Computed values

| compound | symmetry | case | theory | cell volume per atom [Å³/atom] |
|---|---|---|---|---|
| Al8Mn4Dy | I4/mmm, No. 139 | - | r²SCAN | 15.4 |
| Y4Ge | P-3m1 | - | r²SCAN | 31.1 |
| GaLuB2O6 | R-3, No. 148 | - | SevenNet-0 (machine-learned potential) | 10.1 |
| Cu2Te3 | R-3m, No. 166 | - | rVV10 | 23.7 |
| SnSrBa2O | P4/mmm, No. 123 | - | vdW-DF-cx | 29.9 |
| KWO6N | P21, No. 4 | no spin | r2SCAN+rVV10 | 13.5 |
| KRbTl2O2 | Cm | - | PET-OMat-S+D3(BJ) (machine-learned potential) | 24.5 |
| C28H22CuN4O6 | P-1, No. 2 | - | r2SCAN+rVV10 | 9.6 |
| Sn2PdMg8 | Immm, No. 71 | - | r²SCAN | 21.6 |
| Zn2Co2Ge | P-3m1, No. 164 | -1.6% uniaxial strain along [11-20] | MACE-MPA-0 (machine-learned potential) | 13.7 |
| Al5AuSi4 | Cmcm, No. 63 | - | r²SCAN | 18.9 |
| BeTe | F-43m | -0.75% uniaxial strain along [001] | TM | 21.9 |
| Ir3La | R-3m, No. 166 | - | LDA | 17.8 |
| YbRe2O8 | P-3m1 | - | r2SCAN+rVV10 | 15.1 |
| Al2MgSi2 | P-3m1, No. 164 | - | PBEsol | 18.8 |
| SrKBP2O8 | Cc, No. 9 | - | r²SCAN | 13.7 |